Compound & Symmetry & Functional & Result \\
\hline
tantalum vanadium tungsten silicide TaVWSi₆ & Fmm2 & PBEsol+DMFT & electronic specific-heat coefficient γ 6.948 mJ/(mol K²) \\
calcium palladium fluoride CaPdF₄ & I4/mcm & r2SCAN meta-GGA & heat capacity at 50 K and constant volume 21.6 J/(mol K); heat capacity at 100 K and constant volume 62.4 J/(mol K); heat capacity at 200 K and constant volume 109.2 J/(mol K); heat capacity at 298 K and constant volume 127.8 J/(mol K); heat capacity at 600 K and constant volume 143.4 J/(mol K); heat capacity at 1000 K and constant volume 147.6 J/(mol K) \\